{"formula": "thallium magnesium chloride Tl4Mg3Cl10", "sg": "I4/mmm, No. 139", "xc": "r2SCAN+rVV10", "Bader partial charge averaged over Tl sites [e]": 0.79, "Bader partial charge averaged over Mg sites [e]": 1.74, "Bader partial charge averaged over Cl sites [e]": -0.84}
{"formula": "barium bismuth manganese oxide Ba4Bi3MnO12", "sg": "Im-3m, No. 229", "xc": "DFT-r2SCAN", "number of electrons in occupied 3d states per Mn atom": 4.9, "barycentre of the filled part of the Mn 3d band referenced to the Fermi energy [eV]": -3.21, "number of electrons in occupied 2p states per O atom": 5.1, "barycentre of the filled part of the O 2p band referenced to the Fermi energy [eV]": -2.96}
{"formula": "strontium manganese ruthenium arsenide SrMnRuAs2", "sg": "I-4m2, No. 119", "xc": "DFT-r2SCAN", "V/N [Å³/atom]": 20.0}
{"formula": "Mg2TeS", "sg": "R3m", "case": "electrons", "xc": "r2SCAN + SOC", "Seebeck coefficient α for a doping density of 1e+18/cm³ at 300 K [uV/K]": -323, "Seebeck coefficient α for a doping density of 1e+19/cm³ at 300 K [uV/K]": -144, "Seebeck coefficient α for a doping density of 1e+20/cm³ at 300 K [uV/K]": -39}
{"formula": "2D heterostructure CH/BiITe", "xc": "r2SCAN+rVV10", "interfacial binding energy (E_b) [meV/Å^2]": 11.9, "interlayer separation [Å]": 2.95, "interfacial dipole shift [eV]": -0.0773}
{"formula": "Zr-Ti-W compound ZrTi2W", "sg": "P4/mmm, No. 123", "xc": "DFT-r2SCAN", "Zr 4d partial density of states at the Fermi level per eV per Zr atom": 1.79, "Ti 3d partial density of states at the Fermi level per eV per Ti atom": 1.32, "W 5d partial density of states at the Fermi level per eV per W atom": 1.05}
{"formula": "cesium cadmium zinc fluoride Cs2CdZn3F12", "sg": "R-3m, No. 166", "xc": "DFT-r2SCAN", "D(E_F) [per eV per atom]": 0.23}
{"formula": "Rb2S2O3·H2O", "sg": "C2/m", "xc": "DFT-r2SCAN", "energy above the convex hull [meV/atom]": 44, "cohesive energy [eV/atom]": 3.81, "density [g cm⁻³]": 3.03}
{"formula": "rubidium uranium oxide Rb2UO4", "sg": "I4/mmm, No. 139", "xc": "r2SCAN+U", "E_f [eV/atom]": -2.81, "measured": "formation enthalpy = -452 kcal/mol (298 K, solution-reaction calorimetry)"}
{"formula": "ferroelectric LiTaO3", "sg": "R3c", "case": "W on Ta's site", "xc": "DD-RSH-CAM", "no-phonon line energy for hole trapping by the defect in charge state 0 [eV]": 4.57, "Franck-Condon shift d_FC for capture of a hole by a center of charge 0 [eV]": 1.25, "mean phonon energy of the q → q + 1 hole-capture transition with q = 0 [meV]": 93, "lower bound on the Huang–Rhys factor S for hole capture in charge state 0": 13.5, "classical barrier for nonradiative hole capture in charge state 0 [eV]": 2.19, "peak emission energy E_em for hole capture at charge 0 (if radiative) [eV]": 3.32}
{"formula": "barium iridium oxide Ba5Ir2O9", "sg": "P321, No. 150", "case": "T = 300 K", "xc": "DFT-r2SCAN", "median free path ℓ of the phonons that carry heat [nm]": 22, "thermal-conductivity-weighted median phonon group velocity [km s⁻¹]": 2.0, "median lifetime of heat-carrying phonons [ps]": 11}
{"formula": "RaHf(AsO4)2", "sg": "C2/m, No. 12", "xc": "DFT-r2SCAN", "number of electrons in occupied 2p states per O atom": 5.0, "band center ε_2p − E_VBM of occupied O states [eV]": -1.97}